Computed values

| Crystal | Symmetry | System | Method | Remark | Result |
|---|---|---|---|---|---|
| Ga2Te2Se | Cc | electrons | HSE06 with spin–orbit coupling | - | thermoelectric power (TEP) at 900 K with doping of 1e+18 per cubic centimetre -672 uV/K; thermoelectric power (TEP) at 900 K with doping of 1e+19 per cubic centimetre -476 uV/K; thermoelectric power (TEP) at 900 K with doping of 1e+20 per cubic centimetre -295 uV/K; thermoelectric power (TEP) at 900 K with doping of 1e+21 per cubic centimetre -143 uV/K |
| SrLaAuO3 | Cmcm | p-type transport | HSE06 with spin–orbit coupling | - | thermoelectric power (TEP) at 900 K with doping of 1e+18 per cubic centimetre 794 uV/K; thermoelectric power (TEP) at 900 K with doping of 1e+19 per cubic centimetre 596 uV/K; thermoelectric power (TEP) at 900 K with doping of 1e+20 per cubic centimetre 398 uV/K; thermoelectric power (TEP) at 900 K with doping of 1e+21 per cubic centimetre 204 uV/K |
| Ba2Ag2TeSF2 | P4mm | p-type transport | r2SCAN with spin–orbit coupling | - | thermoelectric power (TEP) at 900 K with doping of 1e+18 per cubic centimetre 661 uV/K; thermoelectric power (TEP) at 900 K with doping of 1e+19 per cubic centimetre 463 uV/K; thermoelectric power (TEP) at 900 K with doping of 1e+20 per cubic centimetre 271 uV/K; thermoelectric power (TEP) at 900 K with doping of 1e+21 per cubic centimetre 125 uV/K |
| BaMg5Sb4 | P-3m1 | p-type transport | r2SCAN with spin–orbit coupling | The undoped crystal's own electrons and holes change the coefficient by 10 μV/K or more up to 10¹⁸ per cm³ at 600 K and up to 10¹⁹ at 900 K, and the second set's often at heavier doping and lower temperature too. Those values, of which some even have their sign reversed, hang on the gap, and on giving electrons and holes the same relaxation time. r2SCAN usually makes a gap too narrow. HSE06 gives these bands a gap of 0.65 eV | thermoelectric power (TEP) at 900 K with doping of 1e+19 per cubic centimetre 313 uV/K; thermoelectric power (TEP) at 900 K with doping of 1e+20 per cubic centimetre 190 uV/K; thermoelectric power (TEP) at 900 K with doping of 1e+21 per cubic centimetre 74 uV/K |
| Na2MgSi5O12 clinopyroxene | - | n-type carriers | HSE06 with spin–orbit coupling | - | thermoelectric power (TEP) at 900 K with doping of 1e+18 per cubic centimetre -530 uV/K; thermoelectric power (TEP) at 900 K with doping of 1e+19 per cubic centimetre -334 uV/K; thermoelectric power (TEP) at 900 K with doping of 1e+20 per cubic centimetre -154 uV/K |
| caesium hydroxide (CsOH) | Pnma | n-type carriers | r2SCAN with spin–orbit coupling | - | thermoelectric power (TEP) at 900 K with doping of 1e+18 per cubic centimetre -664 uV/K; thermoelectric power (TEP) at 900 K with doping of 1e+19 per cubic centimetre -466 uV/K; thermoelectric power (TEP) at 900 K with doping of 1e+20 per cubic centimetre -272 uV/K; thermoelectric power (TEP) at 900 K with doping of 1e+21 per cubic centimetre -99 uV/K |
| calcium magnesium dioxide (CaMgO2) | Pnma | p-type transport | HSE06 with spin–orbit coupling | - | thermoelectric power (TEP) at 900 K with doping of 1e+18 per cubic centimetre 797 uV/K; thermoelectric power (TEP) at 900 K with doping of 1e+19 per cubic centimetre 599 uV/K; thermoelectric power (TEP) at 900 K with doping of 1e+20 per cubic centimetre 401 uV/K; thermoelectric power (TEP) at 900 K with doping of 1e+21 per cubic centimetre 204 uV/K |
| SrZnSi | P63/mmc | n-type carriers | HSE06 with spin–orbit coupling | - | thermoelectric power (TEP) at 900 K with doping of 1e+20 per cubic centimetre -11 uV/K; thermoelectric power (TEP) at 900 K with doping of 1e+21 per cubic centimetre -64 uV/K |